Computed values

At the HSE06 level, rhombohedral Ge3Si11 (space group R3m, No. 160) (uniaxial strain ∥ [1-100]: +2.4%) shows a mean transverse normal strain of -0.456 %.